Calculated properties

Compound	Symmetry	Theory	Result
hexagonal GdPd₂Al₃	#191	r²SCAN	unit-cell volume (6 atoms) 105.8 Å³
Ru3Ta7O20	Cmmm	r²SCAN	unit cell volume (60 atoms) 691.2 Å³; volume per atom 11.52 Å³
hexagonal WB₄	#194	PBEsol, at 300 K with vibrations, on the crystal relaxed again in that	conventional cell volume (10 atoms) 82.60 Å³
tetragonal NbWRu₆Si₄	#139	rev-vdW-DF2	cell volume V 321.9 Å³; number of atoms in the cell 24